When Na3BeAlSi2O8 [P21212] is calculated with r2SCAN, the bulk modulus is 80 GPa.

When Ba2HgP2 [Cmc2_1] is calculated with PET-OMAD-S (machine-learned potential), the bulk modulus is 37 GPa.

We ran r2SCAN on Co2RhAl3 [P4/mmm] and found that its bulk modulus is 193 GPa.

When CaLa2S2F4 [I4/mmm] is calculated with r2SCAN, the bulk modulus is 95 GPa.

We ran r2SCAN on LaPd2F11 [I4/mcm] and found that its bulk modulus is 77 GPa.

We ran r2SCAN on Ca4Ag3Au [P4/mmm] and found that its bulk modulus is 44 GPa.

When LaPtAgSn2 [P4/nmm] is calculated with r2SCAN, the bulk modulus is 95 GPa.

We ran r2SCAN on ReNiB [Pnma] and found that its bulk modulus is 343 GPa.

We ran r2SCAN on chalcopyrite copper gallium sulfide [I-42d] and found that its bulk modulus is 86 GPa. As measured, it has a bulk modulus of 96 GPa (gallite, isothermal, static compression).

We ran r2SCAN+rVV10 on Tl3Ba2US6 [C2/m] and found that its bulk modulus is 35 GPa.

When Ni3Ga2Al [P2_12_12_1] is calculated with r2SCAN, the bulk modulus is 168 GPa.

We ran PBEsol on V2Ru3Ir3 [R-3m] (1 + 1 superlattice) and found that its bulk modulus is 333 GPa.

We ran PBEsol on Hf2ZrCrN4 [Pmmm] and found that its bulk modulus is 265 GPa.

When VB2O4 [C2/c] is calculated with r2SCAN+U, the bulk modulus is 203 GPa.

When C9H16ClCuNO8 [P-1] is calculated with r2SCAN+rVV10, the bulk modulus is 23 GPa.

When Sr2Pb4Te5S [C2/m] is calculated with MACE-MPA-0 (machine-learned potential), the bulk modulus is 37 GPa.

We ran r2SCAN on Ti3NbAl2 [P-3m1] and found that its bulk modulus is 130 GPa.

When Ru2NiSi2 [I4mm] is calculated with MACE-MPA-0 (machine-learned potential), the bulk modulus is 251 GPa.

When Zr4TiRu5 [P4/mmm] is calculated with r2SCAN, the bulk modulus is 198 GPa.

When Ca2RuH4 [Cmcm] is calculated with r2SCAN, the bulk modulus is 49 GPa.

We ran r2SCAN on full-Heusler Ru2TiGe and found that its bulk modulus is 250 GPa.

We ran r2SCAN on LaY2Rh3 [P-3m1] and found that its bulk modulus is 106 GPa.

We ran SevenNet-0 (machine-learned potential) on KPbP [P6_3mc] and found that its bulk modulus is 17 GPa.

When LiPtPd2 [P4/mmm] (fixed MgPtPd2 cell) is calculated with r2SCAN, the bulk modulus is 108 GPa.

We ran PET-OMAD-S (machine-learned potential) on Ti2Rh2AsP [P-4m2] and found that its bulk modulus is 164 GPa.

When Y2Mg3Ag2 [C2/m] is calculated with r2SCAN, the bulk modulus is 57 GPa.

When Mg2YAs2 [P-3m1] is calculated with HSE06, the bulk modulus is 70 GPa.

When RhPdZnGa [P4mm] is calculated with r2SCAN, the bulk modulus is 183 GPa.

When TiP-type zirconium monoarsenide [P6_3/mmc] is calculated with r2SCAN, the bulk modulus is 126 GPa.

When Zr32C31 [Pm-3m] is calculated with r2SCAN, the bulk modulus is 224 GPa.

When sphalerite zinc selenide is calculated with r2SCAN, the bulk modulus is 65 GPa. When it is measured, the bulk modulus is 62 GPa (zincblende, ultrasonic).

We ran r2SCAN on HfRu3B [Pm-3m] and found that its bulk modulus is 260 GPa.